Simulation summary

- orthorhombic Zr$_{2}$VN (#71): r²SCAN volume per atom 16.1 Å³/atom
- orthorhombic CoB(001)/wurtzite-kesterite Ag$_{2}$ZnSiS$_{4}$(010): r2SCAN+rVV10 smallest cross-interface atomic separation 1.99 Å, dipole-induced potential shift at the interface -0.43 eV
- rhombohedral Cs$_{2}$Sn$_{2}$O$_{3}$ (#166): HSE enthalpy of formation -1.39 eV per atom
- α-V$_{2}$O$_{5}$: r2SCAN+rVV10 stiffness matrix element C$_{11}$ 270 GPa, stiffness matrix element C$_{12}$ 131 GPa, stiffness matrix element C$_{13}$ 41.6 GPa, stiffness matrix element C$_{22}$ 221 GPa, stiffness matrix element C$_{23}$ 57.0 GPa, stiffness matrix element C$_{33}$ 48.5 GPa
- URhSn (P-62m): r²SCAN total magnetic moment per atom 0.00 μB per atom
- Ag1 Be2 F8 Rb3 (P-3m1): HSE computed VBM–CBM gap 5.89 eV
- rhombohedral BaMg$_{2}$In$_{4}$Al (#166): r²SCAN interband ε$_{2}$ at 0.5 eV 109, interband ε$_{2}$ at 0.75 eV 88, interband ε$_{2}$ at 1 eV 39, interband ε$_{2}$ at 1.25 eV 32, interband ε$_{2}$ at 1.5 eV 31, interband ε$_{2}$ at 2 eV 23
- SrGeO3 (P-1): r²SCAN Ge–O nearest-neighbor distance 1.71 Å, Sr–O nearest-neighbor distance 2.43 Å
- orthorhombic BaAu$_{5}$Ga$_{3}$ (#63): r²SCAN calculated density 11.71 g/cm³, energy above the convex hull of competing phases 26 meV per atom, cohesion energy 3.50 eV per atom, total DOS at the Fermi energy 0.34 per eV per atom
- cubic HfCo$_{5}$ (#216): r²SCAN (remark: metallic, and in good metals electrons carry most of the heat) B/G ratio 2.61, v$_{l}$ 5.09 km/s, sound velocity v$_{T}$ (shear mode) 2.56 km/s, Debye velocity 2.88 km/s, θ$_{D}$ 369 K, theoretical minimum κ$_{L}$ 1.1 W m-1 K-1
- monoclinic K$_{2}$U$_{2}$HfTe$_{6}$ (#12): r2SCAN+rVV10 size of the spin moment per uranium atom with spin-orbit interaction included 2.55 μ_B, size of the spin moment per hafnium atom with spin-orbit interaction included 0.16 μ_B, total spin magnetic moment with spin-orbit coupling 5.78 μB per formula unit
- P-4m2 InGaSb2(001) [zincblende (100)] on F-43m InAs(100), fit 3: r2SCAN+rVV10 min. cross-interface atomic distance 2.49 Å